Simulation summary

Pr2Cd3Sb4 in No. 11 | r2SCAN+rVV10 (remark: 4f moments left out) | total magnetic moment: 0.00 μB per formula unit
UAsN in No. 129 | DFT-PBEsol | total magnetic moment per formula unit: 1.60 μB
Mn2RuPd9 in No. 65 | DFT (r2SCAN) | total magnetic moment: 13.74 μB per formula unit
Cu2Al2SeS3 in No. 5 | DFT (r2SCAN) | magnetic moment per formula unit: 0.00 μB
Mn4Fe3Rh2 in P-3m1 | DFT (r2SCAN) | net magnetic moment: 2.93 μB per formula unit
GdO2 in C2/m | hybrid DFT (HSE06) (remark: other calculations of this phase find no net moment) | net moment per formula unit: 7.00 μB
delafossite CuFeO2 in No. 166 | DFT-PBEsol (remark: doubtful: it relaxed to a cell whose proportions differ from the given one's by over 8%; other calculations of this phase find no net moment) | magnetic moment: 1.00 μB per formula unit
antiperovskite MgCo3C in Pm-3m | DFT (LDA) (remark: other calculations of this phase find no net moment) | net magnetic moment: 0.92 μB per formula unit